ZnAl2O4(100)/NdOCl(001)
functional: r2SCAN+rVV10
work of separation: 1.56 J/m²
shortest distance across: 2.35 Å
interface dipole: 0.76 eV

In8Ag4La (I4/mmm)
functional: DFT (r2SCAN)
shear modulus: 18.3 GPa
Young's modulus: 50.0 GPa
Poisson ratio: 0.37
density: 8.36 g/cm³
hydrostatic bulk modulus: 64.0 GPa
universal anisotropy index: 0.17

SnFeMn2 (F-43m)
functional: DFT (PBEsol)
remark: doubtful
elastic Debye temperature: 425.8 K

Ta(110) on AlN(10−10) (wurtzite structure)
functional: r2SCAN+rVV10
remark: this method failed its lab check
work of separation: 3.42 J/m²
work of adhesion (at most twice the metal's surface energy): 3.42 J/m²
contact angle: 79 degrees

TiS3 (P21/m), Re substituting for Ti, 1 in 8
functional: r2SCAN+D3(BJ)
lattice constant a: 4.951 Å
lattice constant b: 3.361 Å
lattice constant c: 8.866 Å
mean distance from the doped site to its 8 nearest neighbours: 2.470 Å

Pd5CoTi2 (Pmmm), (100) facet
functional: DFT (r2SCAN)
surface energy: 2.03 J/m2

Sc3BiS6 (P21/m)
functional: derived from AMSET without the carriers' screening of phonons (r2SCAN's bands fitted to HSE06's, with spin-orbit coupling), and from the phonons' Boltzmann equation (r2SCAN)
peak figure of merit with holes at 900 K for the lattice scaled from 300 K: 0.339

In2Pd4LaSr (P-6m2), (10-10) facet, top layer 2 In, then LaPd2
functional: DFT (r2SCAN)
work function: 4.02 eV

Ni2Si(100)/Te(10-10)
functional: r2SCAN+rVV10
shortest distance across: 2.46 Å
interface dipole: 0.00 eV

LiB6C (Amm2), at 300 K
functional: DFT (r2SCAN)
lattice thermal conductivity within one 100 nm grain (a): 22 W/(m K)
lattice thermal conductivity within one 100 nm grain (b): 13 W/(m K)
lattice thermal conductivity within one 100 nm grain (c): 21 W/(m K)

C16H10FNOS (P-1)
functional: r2SCAN+rVV10
field gradient Vzz (O): -14.7 ×10²¹ V/m²
field gradient's asymmetry (O): 0.02
quadrupole coupling size (O): 9.07 MHz
highest NQR line (O): 2.72 MHz
field gradient Vzz (N): -7.75 ×10²¹ V/m²
field gradient's asymmetry (N): 0.38

Er4Ni2InGe4 (C2/m)
functional: DFT (r2SCAN)
elastic constant (C44): 75.3 GPa
elastic constant (C55): 53.4 GPa
elastic constant (C66): 71.7 GPa
elastic constant (C15): -12.5 GPa
elastic constant (C25): 8.3 GPa
elastic constant (C35): 2.6 GPa

BaH4O2Br2 (C2/m)
functional: SG4
calculated smallest direct gap: 5.090 eV

Bi2ZnBa (I4/mmm), (101) facet
functional: DFT (r2SCAN)
work function: 3.70 eV

CaTiO3(001)/LaRhO3(100)
functional: r2SCAN+rVV10
work of separation: 3.05 J/m²
shortest distance across: 1.97 Å
interface dipole: 0.183 eV

SrSiO3 (Pm-3m), Si vacancy defect (Vac_{Si}), at the allowed chemical potentials that minimize its formation energy
functional: r2SCAN with HSE06 band edges
formation energy with Fermi level at valence band top (charge +3): 3.93 eV
formation energy with Fermi level at valence band top (charge 0): 5.19 eV
formation energy with Fermi level at valence band top (charge -3): 8.54 eV

MgTe (R-3m), isolated sheet, 2 ML
functional: HSE06+D3
cleavage energy: 0.17 J/m2

LiInSe2 (Pna21), Mg on In's site, in the growth that favours it most
functional: r2SCAN+rVV10 with HSE06 band edges
formation energy with Fermi level at valence band top (charge +1): 0.82 eV
formation energy with Fermi level at valence band top (charge 0): 1.14 eV
formation energy with Fermi level at valence band top (charge -1): 1.69 eV

Al6TaZr (P4/mmm)
functional: DFT (r2SCAN)
bulk modulus: 125 GPa

LaSe2 (Pma2)
functional: r2SCAN+rVV10 shifted to the HSE06 gap
refractive index at long wavelengths: 3.51
electronic permittivity: 12.3
refractive index at 589 nm: 3.43
birefringence at long wavelengths: 1.226
birefringence at 589 nm: 0.788
onset of direct absorption at 1 per μm: 1.55 eV

Sn4Co (P3121)
functional: DFT (r2SCAN)
unscreened plasma energy of free electrons: 1.85 eV
least unscreened plasma energy over polarisations: 1.37 eV
lowest plasmon: 14.48 eV
sunlight absorbed by an opaque piece: 35 %
daylight through a 10 nm film: 9 %
width of hyperbolic range: 0.00 eV

PtNiMoTa (Pmmm)
functional: hybrid DFT (HSE06)
bulk modulus: 263 GPa

CaS2 (C2/c)
functional: DFT (r2SCAN)
density: 2.583 g/cm³
mean distance to the nearest neighbour: 2.370 Å
lattice constant a: 8.841 Å
lattice constant b: 4.347 Å
lattice constant c: 8.016 Å
β of the conventional cell: 119.5 °

AlRh7 (Fm-3m)
functional: DFT (r2SCAN)
colour CIELAB (L*): 91
colour CIELAB (a*): -1
colour CIELAB (b*): 5
colour CIELAB (C*): 5